Crystal	Space group	Theory	Reflectivity at 450 nm [%]	Reflectivity at 550 nm [%]	Reflectivity at 633 nm [%]	Reflectivity at 650 nm [%]
Rh5ZnGa4	P4/mmm	DFT-r2SCAN	48	47	47	48
LaMgRu	P6̄2m	DFT-r2SCAN	61	63	64	64
Ni4IrZn3	Pmma	DFT-r2SCAN	58	63	67	67
Mg7Bi3N2	Cmmm	r2SCAN+rVV10	38	38	31	31
Nb₂NiIr	P4/mmm	DFT-r2SCAN	62	66	64	64
ScMgCu2	P4/mmm	DFT-r2SCAN	43	60	60	59
Sc₂HfZrP₄	P2/m	DFT-r2SCAN	41	35	32	32
TiMn2B2	I4/mmm	DFT-r2SCAN	56	58	54	54
La₂MgZr	P4/mmm	DFT-r2SCAN	63	69	72	72
YPd₂Ag	P4/mmm	DFT-r2SCAN	53	55	56	56
SrAlSi	I4₁md	DFT-r2SCAN	38	37	38	39
Sr₂Pt₂Sn₃	C2/m	DFT-r2SCAN	51	55	55	55
MoRuRhIr	Pmmm	DFT-r2SCAN	70	69	70	70
ScGaAl	P6̄m2	DFT-r2SCAN	54	49	55	56
LaMg₉Al₂	I4₁/amd	DFT-r2SCAN	73	75	74	74
LaPd10Cu2	Fmmm	DFT-r2SCAN	52	55	57	58
La2YBi3	I4/mmm	r2SCAN+rVV10	40	40	39	39
Ti3TaTe8	R-3m	r2SCAN+rVV10	32	32	27	28
CaNi6Sn6	Immm	DFT-r2SCAN	48	47	48	47
Sr₃Ag₂O₅	Immm	DFT-r2SCAN	13	16	27	29
VRhIr	Cmcm	DFT-r2SCAN	67	66	64	64
Sr3Mg7Ag2	R-3m	DFT-r2SCAN	64	69	78	80
L12 NbIr₃	-	DFT-r2SCAN	64	61	61	61
lautite (CuAsS)	-	DFT-r2SCAN	38	39	35	35